First-principles data

Compound & Space group & System & Method & Result \\
\hline
Au2 Cs2 Se4 Th1 & C2/m & - & DFT-PBEsol & lowest ω_opt(Γ) (< 0 if imaginary) 25.46 cm^-1 \\
Ag2Pd3Zn & P4/mmm & - & DFT-PBEsol & lowest ω_opt(Γ) (< 0 if imaginary) 79.24 cm^-1; ρph(300 K) in the ab plane 2.558 micro-ohm cm; phonon contribution to the c-axis resistivity at 300 K 2.893 micro-ohm cm; λ 0.106; electron MFP at 300 K 45.10 nm \\
Co1 Cu1 Ni1 Ta1 & Pmmm & - & PET-OMat-S (machine-learned potential) & lowest ω_opt(Γ) (< 0 if imaginary) 123.5 cm^-1 \\
CdI2-type hafnium(IV) selenide & - & ε_[11-20] = -2.4%, uniaxial & PET-OMAD-S+D3(BJ) (machine-learned potential) & lowest ω_opt(Γ) (< 0 if imaginary) 106.5 cm^-1 \\